DFT results

[HSE06 hybrid DFT] amorphous Si2N2O, S on N's site, mean over sites (remark: this method missed its lab check in oxides; a learned potential made the glass; only 1 of 6 sites gave a value): ε_vert(+2→+1) − E_VBM = 1.15 eV, vertical (Franck–Condon) +2 → +1 transition level below the CBM = 3.63 eV
[r²SCAN, against HSE06's band edges] Be₄PoTe₃ [P4̄3m], hydrogen in an interstitial position (Hᵢ): donor ionization energy = 1.52 eV, depth of the defect's deepest level from the nearer band edge = 0.72 eV, acceptor charge transition level referenced to the VBM = 0.72 eV, formation energy of interstitial H⁺ with the Fermi level at the valence band maximum = 1.51 eV